Calculated properties

ZnMg2F6 [Pnnm, No. 58], p-type carriers
functional: r²SCAN with spin–orbit coupling
remark: The holes are so heavy that they may hop rather than move in bands, which the calculation assumes
Seebeck coefficient α for a doping density of 1e+18/cm³ at room temperature: 809 μV/K
Seebeck coefficient α for a doping density of 1e+19/cm³ at room temperature: 611 μV/K
Seebeck coefficient α for a doping density of 1e+20/cm³ at room temperature: 412 μV/K
Seebeck coefficient α for a doping density of 1e+21/cm³ at room temperature: 213 μV/K